Calculated properties

Compound & Space group & Theory & Remark & Pugh ratio (K/G) & Speed of longitudinal sound waves [km s⁻¹] & Transverse wave speed c$_T$ [km s⁻¹] & Mean sound velocity v$_m$ [km s⁻¹] & Debye characteristic temperature [K] & κ$_L$,min [W/mK] \\
\hline
C$_{12}$H$_{12}$N$_2$O$_4$ & P-1 & r²SCAN+rVV10 & - & 2.16 & 4.67 & 2.50 & 2.79 & 400 & 1.2 \\
Hf$_4$CoAu & P4/mmm & DFT-r2SCAN & metallic, and in good metals electrons carry most of the heat & 2.19 & 3.95 & 2.11 & 2.35 & 262 & 0.64 \\